Formula  Symmetry  Theory  Conventional cell volume (8 atoms) [Å³]
Rb2Al2Se3S  P1  r²SCAN-L  244.4